First-principles data

compound; space group; functional; result
Li2ZnSiSe4; I-42m, #121; r²SCAN+rVV10; magnetic moment 0.00 μB per formula unit
LiAsSe2; Cc, #9; vdW-DF3-opt2; magnetic moment 0.00 μB/formula unit
Li7VAs4; C2/c, #15; r²SCAN+rVV10; magnetic moment 0.00 μB per formula unit
Cu3Pt2Ni; P3m1; PBEsol; net magnetic moment per formula unit 0.34 μB